Computed values

Formula & Space group & Method & Result \\
\hline
aurous sulfide & Pn$\bar{3}$m, No. 224 & MACE-MPA-0 (machine-learned potential) & cell volume 150.8 Å³; number of atoms in the cell 6 \\
SrAl2S4 & I422 & r2SCAN & cell volume 330.8 Å³; number of atoms in the cell 14; volume per atom 23.63 Å³ \\